DFT results

r²SCAN+D3(BJ) gives Mg2AsCl [P3m1] a volume of the conventional unit cell (Z = 1) of 89.99 Å³ and a volume per atom of 22.50 Å³.
PET-OMat-S (machine-learned potential) gives GeSnSTe [I-4m2] a unit cell volume (16 atoms) of 425.0 Å³.
HSE06+D3 gives Ag2MgSiS4 [I-42m] a cell volume of 334.4 Å³ and a number of atoms in the cell of 16.
r2SCAN meta-GGA gives SrMgGe3 [Cmcm] a unit cell volume of 470.3 Å³ and a number of formula units Z of 4.
DFT (PBEsol) gives B1 niobium(IV) carbide a unit cell volume of 88.00 Å³ and a number of atoms in the cell of 8.
r2SCAN meta-GGA gives CsRbNiBr5 [Imm2] a unit cell volume of 579.1 Å³ and a number of atoms in the cell of 16.
MACE-MPA-0 (machine-learned potential) predicts that VCr2AlO6 [R3] (remark: not the ground state) has a volume of the conventional unit cell (hexagonal axes, Z = 3) of 300.1 Å³.
MACE-MPA-0 (machine-learned potential) gives PbSb2O6-type strontium metaantimonate a unit cell volume (9 atoms) of 135.4 Å³.